First-principles data

r2SCAN meta-GGA run on RbK2OsO4 in I-4m2, No. 119 finished: formation energy = -1.51 eV per atom